DFT results

Formula & Symmetry & Functional & Remark & Formation energy [eV per atom] \\
\hline
Y$_{3}$PtCd$_{2}$ & P$\bar{3}$m1 & LAK & doubtful: it includes the strain energy of another functional's geometry & -0.6 \\
Cr$_{2}$Pt$_{9}$Ga & P4/mmm & r2SCAN & - & -0.4 \\